Simulation summary

Formula & Space group & Functional & Volume of the conventional unit cell [Å³] & Number of atoms in the cell & Volume per atom [Å³] \\
\hline
Cu$_{2}$ZnSiSeSTe$_{2}$ & Cm & hybrid DFT (HSE06) & 372.1 & 16 & 23.26 \\